Calculated properties

Q: What does DFT-r2SCAN give for Fe3 Rh2 (R-3m)?
A: The distance to the convex hull is 60 meV atom⁻¹, the crystal binding energy relative to isolated atoms is 5.13 eV per atom, the total DOS at the Fermi energy is 0.51 per eV per atom, the band value of the electronic specific heat coefficient is 5.95 mJ/(mol K²) and the theoretical density is 9.48 g/cm^3.

Q: What does r2SCAN+rVV10 give for Bi2 F7 O2 (C2/m)?
A: The distance to the convex hull is 144 meV atom⁻¹, the crystal binding energy relative to isolated atoms is 3.41 eV per atom, the total DOS at the Fermi energy is 0.47 per eV per atom, the band value of the electronic specific heat coefficient is 12.1 mJ/(mol K²), the theoretical density is 4.12 g/cm^3 and the DFT+SOC formation energy is -1.759 eV per atom.

Q: What does DFT-r2SCAN give for Au4 Cu5 Mn1 (C2/m)?
A: The distance to the convex hull is 38 meV atom⁻¹, the crystal binding energy relative to isolated atoms is 3.72 eV per atom, the total DOS at the Fermi energy is 0.29 per eV per atom, the band value of the electronic specific heat coefficient is 6.8 mJ/(mol K²), the theoretical density is 13.44 g/cm^3 and the DFT+SOC formation energy is -0.096 eV per atom.

Task: estimate the DFT-r2SCAN result for Zr2Co2Ga (Immm).
Answer: distance to the convex hull 52 meV atom⁻¹, crystal binding energy relative to isolated atoms 5.13 eV per atom, total DOS at the Fermi energy 0.67 per eV per atom, band value of the electronic specific heat coefficient 7.85 mJ/(mol K²) and theoretical density 7.69 g/cm^3

Task: estimate the DFT-r2SCAN result for Ge1 Nb2 Ni2 Si1 (Pmc21).
Answer: distance to the convex hull 0.0 meV atom⁻¹, crystal binding energy relative to isolated atoms 5.76 eV per atom, total DOS at the Fermi energy 0.60 per eV per atom, band value of the electronic specific heat coefficient 8.52 mJ/(mol K²) and theoretical density 8.12 g/cm^3

Q: What does DFT-r2SCAN give for SrAuZnSn2 (I-4m2)?
A: The distance to the convex hull is 42 meV atom⁻¹, the crystal binding energy relative to isolated atoms is 3.11 eV per atom, the total DOS at the Fermi energy is 0.24 per eV per atom, the band value of the electronic specific heat coefficient is 2.85 mJ/(mol K²), the theoretical density is 7.82 g/cm^3 and the DFT+SOC formation energy is -0.467 eV per atom.

Task: estimate the DFT-r2SCAN result for As3 Ge1 Pa2 (P-4m2).
Answer: distance to the convex hull 0.0 meV atom⁻¹, crystal binding energy relative to isolated atoms 5.18 eV per atom, total DOS at the Fermi energy 0.53 per eV per atom, band value of the electronic specific heat coefficient 7.56 mJ/(mol K²), theoretical density 9.63 g/cm^3 and DFT+SOC formation energy -0.998 eV per atom

Task: estimate the DFT-r2SCAN result for Ge1 Mn2 Si1 Y1 (I4mm).
Answer: distance to the convex hull 4 meV atom⁻¹, crystal binding energy relative to isolated atoms 4.43 eV per atom, total DOS at the Fermi energy 0.69 per eV per atom, band value of the electronic specific heat coefficient 8.10 mJ/(mol K²) and theoretical density 5.72 g/cm^3

Q: What does r2SCAN+rVV10 give for In1 N1 Sr3 (Pm-3m)?
A: The distance to the convex hull is 52 meV atom⁻¹, the crystal binding energy relative to isolated atoms is 3.29 eV per atom, the total DOS at the Fermi energy is 0.55 per eV per atom, the band value of the electronic specific heat coefficient is 6.45 mJ/(mol K²) and the theoretical density is 4.48 g/cm^3.

Q: What does DFT-r2SCAN give for Co3 La2 Si1 (R-3m)?
A: The distance to the convex hull is 223 meV atom⁻¹, the crystal binding energy relative to isolated atoms is 4.57 eV per atom, the total DOS at the Fermi energy is 0.56 per eV per atom, the band value of the electronic specific heat coefficient is 7.86 mJ/(mol K²) and the theoretical density is 8.06 g/cm^3.

Q: What does r2SCAN+rVV10 give for Pt1 Rh5 Te12 (C2/m)?
A: The distance to the convex hull is 57 meV atom⁻¹, the crystal binding energy relative to isolated atoms is 4.04 eV per atom, the total DOS at the Fermi energy is 0.45 per eV per atom, the band value of the electronic specific heat coefficient is 19.1 mJ/(mol K²), the theoretical density is 8.22 g/cm^3 and the DFT+SOC formation energy is -0.416 eV per atom.

Q: What does DFT-r2SCAN give for Rh4ZnB3 (Pmmm)?
A: The distance to the convex hull is 47 meV atom⁻¹, the crystal binding energy relative to isolated atoms is 5.64 eV per atom, the total DOS at the Fermi energy is 0.27 per eV per atom, the band value of the electronic specific heat coefficient is 5.12 mJ/(mol K²) and the theoretical density is 9.51 g/cm^3.

Q: What does DFT-r2SCAN give for Pt1 S4 Se3 Y8 (R-3m)?
A: The distance to the convex hull is 15 meV atom⁻¹, the crystal binding energy relative to isolated atoms is 5.69 eV per atom, the total DOS at the Fermi energy is 0.37 per eV per atom, the band value of the electronic specific heat coefficient is 14.1 mJ/(mol K²), the theoretical density is 5.79 g/cm^3 and the DFT+SOC formation energy is -2.063 eV per atom.

Q: What does DFT-r2SCAN give for Pd5 Sb1 (C2/m)?
A: The distance to the convex hull is 11 meV atom⁻¹, the crystal binding energy relative to isolated atoms is 4.15 eV per atom, the total DOS at the Fermi energy is 0.49 per eV per atom, the band value of the electronic specific heat coefficient is 6.96 mJ/(mol K²), the theoretical density is 11.53 g/cm^3 and the DFT+SOC formation energy is -0.298 eV per atom.

Q: What does DFT-r2SCAN give for Ir1 Ru1 V1 Zn1 (F-43m)?
A: The distance to the convex hull is 0.0 meV atom⁻¹, the crystal binding energy relative to isolated atoms is 5.35 eV per atom, the total DOS at the Fermi energy is 0.14 per eV per atom, the band value of the electronic specific heat coefficient is 1.32 mJ/(mol K²), the theoretical density is 12.73 g/cm^3 and the DFT+SOC formation energy is -0.453 eV per atom.

Q: What does DFT-r2SCAN give for ScCo2Ga (Fm-3m)?
A: The distance to the convex hull is 39 meV atom⁻¹, the crystal binding energy relative to isolated atoms is 4.43 eV per atom, the total DOS at the Fermi energy is 0.42 per eV per atom, the band value of the electronic specific heat coefficient is 3.96 mJ/(mol K²) and the theoretical density is 7.27 g/cm^3.